Simulation summary

When a dilute B(P) center in MoP in P-6m2, hexagonal is calculated with r2SCAN meta-GGA (remark: with a chemical potential of -1.42 eV for the replaced atom), the ΔH_sol (elemental solute reference) is -0.18 eV. We ran r2SCAN meta-GGA on a dilute B solute on Ge's site in La2Zn6Ge3 in P-62m (remark: with a chemical potential of -0.32 eV for the replaced atom) and found that its ΔH_sol (elemental solute reference) is 0.97 eV. When a dilute Sr dopant in hexagonal Sb2Te in P-3m1, trigonal is calculated with r²SCAN+rVV10 (remark: it replaces Sb; with a chemical potential of 0.0 eV for the replaced atom), the ΔH_sol (elemental solute reference) is -3.35 eV. When a dilute Co dopant in AlFe2B2 in Cmmm, orthorhombic is calculated with r2SCAN meta-GGA (remark: it replaces Fe; with a chemical potential of -0.69 eV for the replaced atom), the ΔH_sol (elemental solute reference) is -0.59 eV.